First-principles data

formula & symmetry & method & result & experimental value \\
\hline
In$_{3}$Ir$_{6}$Li$_{7}$ & No. 166 & r2SCAN meta-GGA & density 11.16 g/cm³; atomisation energy per atom 3.97 eV per atom; DOS(E$_{F}$) 0.44 per eV per atom & - \\
CdSe (cadmium selenide) & No. 216 & a learned potential, quasi-harmonic to first order, on a structure that the potential relaxed and DFT didn't & average linear thermal expansion coefficient at 300 K (machine-learning potential) 3.0 ×10⁻⁶ K⁻¹; mean linear thermal expansion coefficient from 300 to 1000 K predicted by a machine-learning potential 3.4 ×10⁻⁶ K⁻¹; thermodynamic Grüneisen parameter at 300 K computed with a machine-learned interatomic potential 0.36; (∂P/∂T)_V at 300 K from a machine-learned interatomic potential 0.52 MPa/K; a-axis CTE at 300 K (MLIP) 3.0 ×10⁻⁶ K⁻¹; MLIP-predicted axial thermal expansion coefficient α$_{b}$ at 300 K 3.0 ×10⁻⁶ K⁻¹ & CdSe (P63mc): linear thermal expansion coefficient 3.8 10⁻⁶/K (300 K); CdSe (wurtzite, P63mc): linear thermal expansion coefficient 4.4 10⁻⁶/K (in the basal plane, 300 K) \\